## Fr2CaH4 (I4/mmm)
DFT-r2SCAN results
CV,m at 50 K: 51.1 J/(mol K)
CV,m at 100 K: 68.6 J/(mol K)
CV,m at 200 K: 96.6 J/(mol K)
CV,m at 298 K: 120.4 J/(mol K)
CV,m at 600 K: 154.0 J/(mol K)
CV,m at 1000 K: 166.6 J/(mol K)